HSE03 predicts that Cu₂ZnGeSe₂S₂ (C2) has a volume of 20 Å³/atom.
DD-RSH-CAM predicts that MgCd5S4Te2 (Cm) has a theoretical band gap Eg of 2.1 eV.
rMS-RPBEl predicts that the (100) surface plane of NaLiTe (P4/nmm) (film 6.7 angstroms in thickness) has a surface ionisation energy of 4.6 eV.
DFT-r2SCAN gives the (010) surface plane of Zr₇S₁₂ (P-1) (terminated by 2 S over 2 S and 4 Zr) a mean tensile surface stress (τ11 + τ22)/2 of 0.4 N/m.
DFT (LDA) predicts that GaAl₃SbAs₃ (R3m) (uniaxial strain ∥ [1-100]: -3.6%) (remark: without LO-TO splitting) has a highest-frequency Γ mode without LO–TO splitting of 375 1/cm.
DFT-r2SCAN gives CaMgGa2Al2 (P-3m1) a modulus of rigidity (G) of 31.7 GPa, a modulus of elasticity in tension of 79.2 GPa, a Poisson coefficient of 0.25, a D_calc of 3.57 g/cc, a bulk modulus of elasticity of 52.1 GPa and an elastic anisotropy (universal index) of 0.33.
r²SCAN with HSE06 band edges predicts that Mn on Sb's site in K3Cd2SbO6 (C2/m) has a ZPL (e⁻ capture at q = 0) of 2.01 eV, a relaxation energy for electron capture in charge state 0 of 0.50 eV, a mean energy of the phonons coupled to electron capture by a center of charge 0 of 57 meV, a Huang–Rhys factor S (lower bound, electron capture, q = 0) of 8.8, a classical energy barrier to non-radiative electron capture by the defect in charge state 0 of 1.13 eV and a peak photon energy emitted if electron capture by the 0 charge state is radiative of 1.51 eV.
DFT-HSE06 predicts that C₈H₂₀N₂O₁₀ (P2₁/c) has a theoretical Eg^dir of 5.58 eV and a bandgap calculated with spin–orbit coupling (SOC) of 5.58 eV.
DFT-r2SCAN predicts that Ca2AuN (R-3m) has an E_hull of 18 meV per atom, a cohesive energy of the solid of 4.00 eV/atom, a D_calc of 6.00 g/cc and an E_form (SOC) of -0.877 eV/atom.
r²SCAN shifted to the HSE06 gap gives barium calcium tungstate (R-3) a photon energy at which the direct absorption coefficient reaches 1 μm⁻¹ of 4.73 eV, a theoretical optical absorption onset relative to Eg of 0.37 eV, a photon energy at which the direct absorption coefficient reaches 10 μm⁻¹ of 4.88 eV, a linear absorption coefficient (direct transitions, 589 nm) of 0.00 per μm and a maximum theoretical PV efficiency for a 0.5-micrometer-thick absorber (direct absorption only) of 0.0 %.
DFT (LDA) predicts that lead(IV) sulfide (I4/mcm) (uniaxial strain ∥ [100]: +3.6%) has a volume of 22 Å³/atom.
DFT-HSE06 gives RuTi₄Al₅ (P4/mmm) a formation enthalpy of -0.5 eV/atom.
r²SCAN+U gives PbCdNiF6 (P-31c) a shortest Ni–F bond length of 2.01 angstrom, a shortest Cd–F bond length of 2.23 angstrom and a shortest Pb–F bond length of 2.47 angstrom.
r²SCAN+rVV10 with HSE06 band edges predicts that Fd-3m LaPt2(110) on Pnma SrTa2O6(100) (remark: this method failed a lab check: a barrier's change between two metals on one substrate) has an n-type Schottky barrier height of 0.33 eV and a p-type Schottky barrier height of 4.47 eV.
r²SCAN+rVV10 predicts that CuPt2Te4 (Cmmm) has a mean imaginary part of the interband dielectric function from 800 to 2500 nm of 24.
DFT-r2SCAN gives ScHf₂Pd₄Si₄ (Immm) (remark: metallic, and in good metals electrons carry most of the heat) a bulk modulus divided by modulus of rigidity of 1.98, a P-wave velocity VP of 5.64 km s⁻¹, a S-wave velocity VS of 3.10 km s⁻¹, a Debye velocity of 3.46 km s⁻¹, a Debye characteristic temperature of 408 K and a theoretical minimum κL of 1.0 W/(m·K).